Q: What does r²SCAN give for LaZn3 (Cmcm)?
A: The average net Bader charge per La atom is 1.34 e and the average net Bader charge per Zn atom is -0.45 e.

Task: estimate the r²SCAN+rVV10 result for Sr3NAt3 (C2/m).
Answer: average net Bader charge per Sr atom 1.46 e, average net Bader charge per N atom -1.94 e and average net Bader charge per At atom -0.81 e